With Boltzmann equation in PET-MAD, on a structure that the potential relaxed and DFT didn't, we obtain for Ba₃LaLu₂InO₉ (R3) (temperature: 300) a relative coherence contribution to the lattice thermal conductivity at 300 K (BTE, machine-learned potential) of 40.75 %, a relative contribution of four-phonon processes to the scattering of heat-carrying modes at 300 K, from the Boltzmann transport equation with a machine-learned potential of 12.1 %, a phonon mean free path at 50% cumulative lattice thermal conductivity at 300 K (BTE, machine-learning potential) of 6.0 nm, a κ_L along a at 300 K (MLIP, BTE) of 1.13 W/(m·K), a phononic thermal conductivity κ_ph parallel to the crystallographic b axis at 300 K from the BTE with a machine learning potential (MLP) of 1.13 W/(m·K) and a c-axis lattice thermal conductivity at 300 K from the Boltzmann transport equation with a machine-learned potential of 1.48 W/(m·K).
With Boltzmann equation in PET-MAD, on a structure that the potential relaxed and DFT didn't, we obtain for MgZn₃O₄ (P3m1) (temperature: 300, grain: 20) a relative coherence contribution to the lattice thermal conductivity at 300 K (BTE, machine-learned potential) of 0.55 %, a relative contribution of four-phonon processes to the scattering of heat-carrying modes at 300 K, from the Boltzmann transport equation with a machine-learned potential of 8.1 %, a phonon mean free path at 50% cumulative lattice thermal conductivity at 300 K (BTE, machine-learning potential) of 93.8 nm, a κ_L along a at 300 K (MLIP, BTE) of 40.53 W/(m·K), a phononic thermal conductivity κ_ph parallel to the crystallographic b axis at 300 K from the BTE with a machine learning potential (MLP) of 40.53 W/(m·K) and a c-axis lattice thermal conductivity at 300 K from the Boltzmann transport equation with a machine-learned potential of 27.76 W/(m·K).